Computed values

DFT (r2SCAN) run on Y₅CoGa₂ (Pbam, No. 55) finished: magnetic moment = 0.00 μB per atom
DFT (r2SCAN) run on Os2Ge3 (Pbcn) finished: magnetic moment = 0.00 μB per atom
r2SCAN+rVV10 run on La₃InSb (Fmmm, No. 69) finished: magnetic moment = 0.22 μB per atom
DFT (r2SCAN) run on YNiHfN₃ (P4/nmm, No. 129) finished: magnetic moment = 0.00 μB per atom
DFT (r2SCAN) run on Ba₃SrCa₂Mo₂O₁₂ (P4̄m2, No. 115) finished: magnetic moment = 0.00 μB per atom
r2SCAN+U run on Tl₄TiSnO₆ (P1̄, No. 2) finished: magnetic moment = 0.00 μB per atom
r2SCAN+rVV10 run on MgNi₄Th₆N₁₁ (Immm, No. 71) (remark: the magnetic order is undecided) finished: magnetic moment = 0.01 μB per atom
DFT-PBEsol run on plutonium diselenide (PuSe₂) (P4/nmm, No. 129), +1% (001) biaxial strain finished: magnetic moment = 1.64 μB per atom
DFT-PBEsol run on Pd₃Ni₁₃ (P6̄m2, No. 187), under an applied pressure of 2.5 GPa finished: magnetic moment = 0.56 μB per atom
DFT-PBEsol run on Y₂Co₃RuP₄ (C222, No. 21) finished: magnetic moment = 0.12 μB per atom
r2SCAN+U run on VSb2F8 (C2/c) finished: magnetic moment = 0.27 μB per atom
r2SCAN+U run on CuNiF₄ (P2₁/c, No. 14) finished: magnetic moment = 0.00 μB per atom